DFT results

When LaAl2Si2 (P-3m1) is calculated with BEEF-vdW, the cell volume (5 atoms) is 109.0 Å³.
When ordered In0.75Al0.25P0.75Sb0.25 (R3m) is calculated with HISS, the cell volume V (hexagonal axes, 24 atoms) is 622.1 Å³.
We ran DFT (PBE) on CsInHf2O6 (P4/mmm) and found that its volume of the conventional unit cell is 142.7 Å³ and its number of formula units Z is 1.
When Na2MgSnS4 (P2/m) is calculated with r2SCAN meta-GGA, the volume of the conventional unit cell (8 atoms) is 162.2 Å³.
When Hf6AuBi2 (P-62m) is calculated with r2SCAN meta-GGA, the unit cell volume (9 atoms) is 200.1 Å³.
When ordered IrPdGe0.25Si1.75 (Pm) is calculated with DFT (PBE), the unit cell volume (16 atoms) is 239.5 Å³.
We ran r²SCAN+rVV10 on KLi2(OH)3 (P21/m) and found that its conventional cell volume (Z = 2) is 165.4 Å³ and its volume per atom is 9.190 Å³.
We ran r²SCAN+U+rVV10 on HgTiO3 (R-3) and found that its volume of the conventional unit cell (hexagonal axes, 30 atoms) is 367.8 Å³.
When Hg7S2Se2Te3 (R3m) is calculated with Stillinger-Weber (force field), the conventional cell volume (hexagonal axes) is 1235 Å³ and the number of atoms in the cell is 42.
When HLuO2 (Pmn2_1) is calculated with MACE-MPA-0 (machine-learned potential), the unit cell volume (Z = 2) is 86.67 Å³ and the volume per atom is 10.83 Å³.
When ReTe2 (P-1) is calculated with r²SCAN+rVV10, the cell volume is 313.2 Å³, the number of atoms in the cell is 12 and the volume per atom is 26.10 Å³.
We ran DFT-LDA on AgMnTe2 (R3m) (remark: not the ground state; doubtful) and found that its volume of the conventional unit cell (hexagonal axes, Z = 3) is 269.4 Å³.